r²SCAN+rVV10 run on O12Os2Sr3Tc2 (space group P-4m2, no. 115) finished: maximum local magnetic moment = 1.28 μB, net magnetization = 0.00 T
MACE-MPA-0 (machine-learned potential) run on CHfNTi (space group P4/mmm, no. 123) (remark: without LO-TO splitting) finished: highest optical phonon frequency at Γ = 558 1/cm